Calculated properties

Crystal; Symmetry; Method; Remark; Total spin moment [μB per formula unit]
Rb2KCo2F7; Imm2; r2SCAN+U; -; 0.00
Zn4Te3Se; No. 121; r2SCAN+rVV10; -; 0.00
CuMn3Te4; No. 215; r2SCAN; -; 14.0
beryllium nitride; No. 160; r2SCAN+rVV10; -; 0.00
palmierite-type strontium orthovanadate; -; PBE+U; -; 0.00
Li5RuO4; No. 12; r2SCAN; other calculations of this phase find no net moment; 3.0
Pb3TiO5; No. 4; r2SCAN+rVV10; -; 0.00
Fe5Ni6Al; Immm; BLYP; another spin order may be lower; 15.14
chromium tantalate; No. 13; r2SCAN; -; 0.00
Mn2FeSi; No. 216; rMGGAC; "not the ground state; doubtful"; 1.72
Hf3TaAg2; No. 99; r2SCAN; -; 0.00
ThSc; No. 227; r2SCAN+rVV10; -; 0.00
ErBiO4; No. 13; r2SCAN; 4f moments left out; 0.00
GdCOB; No. 8; PBEsol; in its own antiferromagnetic order; 0.00
TlSbO2; No. 11; r2SCAN+rVV10; -; 0.00
Co2Ni3; No. 71; LDA; another spin order may be lower; 4.95
Ti2HgCBi2; No. 194; r2SCAN; -; 0.00
NaZnSb; Pnma; HSE06+D3; -; 0.00
Sc3Pt4Al2; P-62m; r2SCAN; -; 0.00
Ti2Pt3AuAl14; No. 99; r2SCAN; -; 0.00
kyanite (Al2SiO5); P-1; HSE06; -; 0.00
Fe6PtNi; No. 123; optB88-vdW; another spin order may be lower; 16.82
hexagonal Ni2In; P63/mmc; r2SCAN; -; 0.00
Ca2ZnIrO6; C2/m; r2SCAN; -; 0.00